DFT results

PBE0 run on w-AlN, silicon replacing aluminum neighboring titanium replacing aluminum finished: (2+/+) double donor level above the valence band = 3.26 eV, (+/0) donor level above the valence band = 4.75 eV, (0/-) acceptor level above the valence band = 5.89 eV
r2SCAN run on InAu₄Mg₂Y in R-3m finished: number of electrons in occupied 5p states per In atom = 2.8, barycentre of the filled part of the In 5p band referenced to the Fermi energy = -3.63 eV